1. NiNbO<sub>4</sub> [I4<sub>1</sub>md, #109]: r2SCAN+U and HSE06 (remark: signs depend on the cell's orientation) piezoelectric modulus e<sub>15</sub> 0.68 C m⁻², piezoelectric modulus e<sub>31</sub> 0.91 C m⁻², piezoelectric modulus e<sub>33</sub> 1.15 C m⁻²
2. BaAlGeH [P3m1, #156]: DFT (r2SCAN) (remark: signs depend on the cell's orientation) piezoelectric modulus e<sub>15</sub> 0.16 C m⁻², piezoelectric modulus e<sub>22</sub> 0.15 C m⁻², piezoelectric modulus e<sub>31</sub> -0.28 C m⁻², piezoelectric modulus e<sub>33</sub> -0.28 C m⁻²
3. AgAlP<sub>2</sub>S<sub>6</sub> [C2, #5]: r2SCAN+rVV10 and r2SCAN (remark: signs depend on the cell's orientation) piezoelectric modulus e<sub>14</sub> -0.01 C m⁻², piezoelectric modulus e<sub>16</sub> 0.04 C m⁻², piezoelectric modulus e<sub>21</sub> 0.03 C m⁻², piezoelectric modulus e<sub>22</sub> -0.04 C m⁻², piezoelectric modulus e<sub>23</sub> 0.00 C m⁻², piezoelectric modulus e<sub>25</sub> 0.00 C m⁻²
4. Gd<sub>7</sub>YO<sub>12</sub> [I2<sub>1</sub>2<sub>1</sub>2<sub>1</sub>, #24]: r2SCAN and HSE06 (remark: signs depend on the cell's orientation) piezoelectric modulus e<sub>14</sub> 0.00 C m⁻², piezoelectric modulus e<sub>25</sub> 0.00 C m⁻², piezoelectric modulus e<sub>36</sub> 0.00 C m⁻²
5. Ge5Si11 [P1]: DFT (r2SCAN) (remark: signs depend on the cell's orientation) piezoelectric modulus e<sub>21</sub> 0.00 C m⁻², piezoelectric modulus e<sub>22</sub> 0.00 C m⁻², piezoelectric modulus e<sub>23</sub> 0.00 C m⁻², piezoelectric modulus e<sub>24</sub> 0.00 C m⁻², piezoelectric modulus e<sub>25</sub> 0.00 C m⁻², piezoelectric modulus e<sub>26</sub> 0.00 C m⁻²
6. TiVO<sub>3</sub> [R3c, #161]: r2SCAN+U and HSE06 (remark: signs depend on the cell's orientation) piezoelectric modulus e<sub>15</sub> -2.31 C m⁻², piezoelectric modulus e<sub>22</sub> -0.60 C m⁻², piezoelectric modulus e<sub>31</sub> -1.57 C m⁻², piezoelectric modulus e<sub>33</sub> -2.11 C m⁻²
7. Cu<sub>2</sub>CdGeSe<sub>2</sub>S<sub>2</sub> [C2, #5]: DFT (r2SCAN) (remark: signs depend on the cell's orientation) piezoelectric modulus e<sub>34</sub> -0.13 C m⁻², piezoelectric modulus e<sub>36</sub> -0.13 C m⁻²
8. NaSrP [P-62m, #189]: r2SCAN+rVV10 and r2SCAN (remark: signs depend on the cell's orientation) piezoelectric modulus e<sub>11</sub> -0.13 C m⁻²
9. MgZrIrAl [F-43m, #216]: DFT (r2SCAN) (remark: signs depend on the cell's orientation) piezoelectric modulus e<sub>14</sub> 1.28 C m⁻²
10. KAl2(PO4)2F·4H2O [Pba2]: r2SCAN+rVV10 and r2SCAN (remark: signs depend on the cell's orientation) piezoelectric modulus e<sub>15</sub> -0.47 C m⁻², piezoelectric modulus e<sub>24</sub> -0.67 C m⁻², piezoelectric modulus e<sub>31</sub> -0.23 C m⁻², piezoelectric modulus e<sub>32</sub> -0.17 C m⁻², piezoelectric modulus e<sub>33</sub> -0.71 C m⁻²
11. CrGeNbO6 [P42nm]: r2SCAN+U and HSE06 (remark: signs depend on the cell's orientation) piezoelectric modulus e<sub>15</sub> 0.98 C m⁻², piezoelectric modulus e<sub>31</sub> 0.57 C m⁻², piezoelectric modulus e<sub>33</sub> 0.03 C m⁻²
12. C5H8LiNO4 [P1]: r2SCAN+rVV10 and r2SCAN (remark: signs depend on the cell's orientation) piezoelectric modulus e<sub>11</sub> -0.03 C m⁻², piezoelectric modulus e<sub>12</sub> 0.07 C m⁻², piezoelectric modulus e<sub>13</sub> 0.05 C m⁻², piezoelectric modulus e<sub>14</sub> 0.01 C m⁻², piezoelectric modulus e<sub>15</sub> 0.05 C m⁻², piezoelectric modulus e<sub>16</sub> -0.07 C m⁻²
13. La<sub>3</sub>AlO<sub>6</sub> [Cmc2<sub>1</sub>, #36]: DFT (r2SCAN) (remark: signs depend on the cell's orientation) piezoelectric modulus e<sub>15</sub> 0.19 C m⁻², piezoelectric modulus e<sub>24</sub> 0.04 C m⁻², piezoelectric modulus e<sub>31</sub> -0.31 C m⁻², piezoelectric modulus e<sub>32</sub> -0.53 C m⁻², piezoelectric modulus e<sub>33</sub> -0.13 C m⁻²
14. AgZn<sub>2</sub>BO<sub>4</sub> [I-42m, #121]: DFT (r2SCAN) (remark: signs depend on the cell's orientation) piezoelectric modulus e<sub>14</sub> -0.49 C m⁻², piezoelectric modulus e<sub>36</sub> -0.37 C m⁻²
15. CaCoTeO<sub>6</sub> [C2, #5]: r2SCAN+U and HSE06 (remark: signs depend on the cell's orientation) piezoelectric modulus e<sub>14</sub> 0.05 C m⁻², piezoelectric modulus e<sub>16</sub> -0.37 C m⁻², piezoelectric modulus e<sub>21</sub> -0.23 C m⁻², piezoelectric modulus e<sub>22</sub> 0.37 C m⁻², piezoelectric modulus e<sub>23</sub> 0.02 C m⁻², piezoelectric modulus e<sub>25</sub> 0.01 C m⁻²
16. Ba<sub>3</sub>SrMg<sub>4</sub>F<sub>16</sub> [Cm, #8]: DFT (r2SCAN) (remark: signs depend on the cell's orientation) piezoelectric modulus e<sub>31</sub> 0.64 C m⁻², piezoelectric modulus e<sub>32</sub> 0.09 C m⁻², piezoelectric modulus e<sub>33</sub> -0.07 C m⁻², piezoelectric modulus e<sub>35</sub> -0.15 C m⁻²